Calculated properties

With r2SCAN+rVV10, we obtain for C10H22O2Sn (space group P-1, #2) a 45 component of the elastic stiffness tensor in Voigt notation of 1.4 GPa, a 46 component of the elastic stiffness tensor in Voigt notation of -1.6 GPa and a 56 component of the elastic stiffness tensor in Voigt notation of 1.5 GPa.
With r2SCAN+rVV10, we obtain for Eu4OCl6 (space group P6_3mc, #186) (calculated at 300 K) a lattice component of thermal conductivity (κl) of 0.89 W/mK, a phonon thermal conductivity of the isotopically pure crystal of 0.90 W/mK, a lattice thermal conductivity of a polycrystal with 100 nm grains of 0.69 W/mK, a thermal diffusivity of the lattice of 0.56 mm²/s, an isochoric volumetric heat capacity of 1.61 MJ/(m³ K) and a heat-capacity-weighted anharmonic linewidth (% of frequency) of 4.0.
With r2SCAN+rVV10 with HSE06 band edges, we obtain for the trigonal BaMg2P2 (0001)/cubic calcium fluoride (111) interface a hole barrier from BaMg2P2 into CaF2 of 5.87 eV and an electron barrier from CaF2 into BaMg2P2 of -1.87 eV.
With DFT (r2SCAN), we obtain for LiEu3O4 (space group Pnma) an elongation of the crystal's equilibrium form of 1.02, a Wulff shape flatness of 1.01, an area fraction of the dominant facet family in the Wulff shape of 52 %, a Wulff-averaged surface energy of 0.858 J/m2, an energy of formation for a particle 5 nanometres in size of -2.848 eV/atom and an equilibrium crystal shape (ECS) sphericity Ψ of 0.89.